DFT results

SrGeF6 (space group Fm-3m), -2.4% biaxial strain in the (111) plane; r2SCAN+SOC; E(ε) − E(0) 2.317 meV/atom; average of the two in-plane principal stresses (tension taken as positive) -0.830 GPa
CsKRb2Mg4P4 (space group I4mm), -1% biaxial strain in the (100) plane; LDA; E(ε) − E(0) 1.180 meV/atom; average of the two in-plane principal stresses (tension taken as positive) -0.782 GPa
alpha-PbO2-type GeO2, +3.6% shear strain between [001] and [010]; r2SCAN; E(ε) − E(0) 5.147 meV/atom; shear component of the stress tensor 5.010 GPa
wolframite-type InVO4 (space group P2/c), +3% biaxial strain in the (001) plane; BEEF-vdW; E(ε) − E(0) 12.82 meV/atom; average of the two in-plane principal stresses (tension taken as positive) 5.741 GPa
InP, +3.6% shear strain between [110] and [001]; rMS-RPBEl; E(ε) − E(0) 4.642 meV/atom; shear component of the stress tensor 1.553 GPa
BaAu2O4 (space group I41/a), +1.2% uniaxial strain along [001]; PBEsol; E(ε) − E(0) 1.054 meV/atom; σ_uniaxial (tensile > 0) 1.884 GPa
In5GaAl2O12 (space group P1), +1% biaxial strain in the (100) plane; r2SCAN; E(ε) − E(0) 1.833 meV/atom; average of the two in-plane principal stresses (tension taken as positive) 2.526 GPa
Ag9Cu (space group P4/m), +3% biaxial strain in the (100) plane; PET-OMAD-S (machine-learned potential); E(ε) − E(0) 9.289 meV/atom; average of the two in-plane principal stresses (tension taken as positive) 2.281 GPa
GaPOS3 (space group P1), -1.2% uniaxial strain along [001]; r2SCAN+rVV10; E(ε) − E(0) 0.279 meV/atom; σ_uniaxial (tensile > 0) -0.365 GPa
Ba2LaNbO6 (space group C2/m), +1% uniaxial strain along [100]; r2SCAN; E(ε) − E(0) 0.795 meV/atom; σ_uniaxial (tensile > 0) 1.543 GPa
GaSiO3 (space group P-31m), +0.75% shear strain between [0001] and [11-20]; r2SCAN; E(ε) − E(0) 0.089 meV/atom; shear component of the stress tensor 0.333 GPa
SrPtTeO6 (space group P312), -4.5% biaxial strain in the (0001) plane, other dimensions held; r2SCAN; E(ε) − E(0) 67.83 meV/atom; average of the two in-plane principal stresses (tension taken as positive) -18.52 GPa
SrPd2AsP3 (space group Imm2), +1.6% biaxial strain in the (010) plane; HSE06; E(ε) − E(0) 6.165 meV/atom; average of the two in-plane principal stresses (tension taken as positive) 2.901 GPa
D022 VNi3 (space group I4/mmm), -0.75% biaxial strain in the (001) plane; MEAM (force field); E(ε) − E(0) 1.579 meV/atom; average of the two in-plane principal stresses (tension taken as positive) -2.889 GPa
Si2CSn (space group Fmm2), -3% biaxial strain in the (010) plane; HISS; E(ε) − E(0) 29.42 meV/atom; average of the two in-plane principal stresses (tension taken as positive) -8.632 GPa
GaAl3N3As (space group Pm), -0.8% uniaxial strain along [100]; HSE06; E(ε) − E(0) 0.673 meV/atom; σ_uniaxial (tensile > 0) -2.020 GPa